First-principles data

DFT (r2SCAN) run on Sc3Pt2Ga4 in C2/m finished: states at Fermi level with spin-orbit coupling = 0.29 per eV per atom
DFT (r2SCAN) run on RhPt6Cu in P4/mmm finished: states at Fermi level with spin-orbit coupling = 0.95 per eV per atom, cohesive energy with spin-orbit coupling = 5.08 eV/atom
DFT (r2SCAN) run on Y3Mg3RhPt2 in P-62m finished: states at Fermi level with spin-orbit coupling = 0.60 per eV per atom, cohesive energy with spin-orbit coupling = 4.54 eV/atom
DFT (r2SCAN) run on Sc5Co2PtIn2 in P4/mbm finished: states at Fermi level with spin-orbit coupling = 0.53 per eV per atom
DFT (r2SCAN) run on Hf2Fe3Ir in P63/mmc finished: states at Fermi level with spin-orbit coupling = 0.58 per eV per atom, cohesive energy with spin-orbit coupling = 5.83 eV/atom
DFT (r2SCAN) run on Sc5Bi3 in Pnma finished: states at Fermi level with spin-orbit coupling = 0.72 per eV per atom
DFT (r2SCAN) run on Pt12In3Bi in P4/mmm finished: states at Fermi level with spin-orbit coupling = 0.43 per eV per atom
DFT (r2SCAN) run on LuPbH in P-6m2 finished: states at Fermi level with spin-orbit coupling = 0.21 per eV per atom
DFT (r2SCAN) run on La2Pt3AgSi4 in P-4m2 finished: states at Fermi level with spin-orbit coupling = 0.42 per eV per atom
DFT (r2SCAN) run on Zr3Zn4Sn2 in C2/m finished: states at Fermi level with spin-orbit coupling = 0.19 per eV per atom
DFT (r2SCAN) run on TaNb6W in P4/mmm finished: states at Fermi level with spin-orbit coupling = 1.21 per eV per atom, cohesive energy with spin-orbit coupling = 6.66 eV/atom
DFT (r2SCAN) run on TiPd2Au in Pmmn finished: states at Fermi level with spin-orbit coupling = 0.51 per eV per atom
DFT (r2SCAN) run on CuInSn2 in R3m finished: states at Fermi level with spin-orbit coupling = 0.34 per eV per atom
r2SCAN+rVV10 run on Y5Te5Se2 in C2/m finished: states at Fermi level with spin-orbit coupling = 0.16 per eV per atom
DFT (r2SCAN) run on Hf6Sn2C in Fm-3m finished: states at Fermi level with spin-orbit coupling = 0.13 per eV per atom
DFT (r2SCAN) run on ScSb2 in Pnma finished: states at Fermi level with spin-orbit coupling = 0.46 per eV per atom